Computed values

MnTeO4 (P21/c) by r2SCAN+U => net moment 0.00 μB/formula unit
Ag3Ga2P3 (P2, no. 3) by r2SCAN+rVV10 => net magnetic moment per f.u. 0.00 μB